Computed values

Within r2SCAN, IrAl3 [P63/mmc] is found to have a volume at 300 K of 15.44 Å³/atom, a density at 300 K of 7.34 g/cm³, a static bulk modulus of 165 GPa, a bulk modulus at 0 K of 162 GPa, a bulk modulus at 300 K of 159 GPa and a heat capacity at constant pressure at 300 K of 89.2 J/(mol K).